DFT results

[hybrid DFT (HSE06)] ordered ScAs0.5Sb0.5 (space group R-3m) (remark: doubtful: it includes the strain energy of another functional's geometry): total energy with respect to the P63/mmc structure = 12.44 meV/atom
[DFT (LDA)] BN (space group P63/mmc), started as NiAs type: total energy with respect to the P63/mmc structure = 1678 meV/atom